Computed values

r2SCAN+rVV10 predicts that C22H36N4O8 [No. 2] has an average Bader volume per C atom of 8.5 Å3, an average Bader volume per H atom of 5.8 Å3, an average Bader volume per O atom of 15.0 Å3 and an average Bader volume per N atom of 11.7 Å3.
r2SCAN+rVV10 predicts that C8H8S4 [No. 14] has an average Bader volume per C atom of 10.0 Å3, an average Bader volume per H atom of 6.7 Å3 and an average Bader volume per S atom of 25.1 Å3.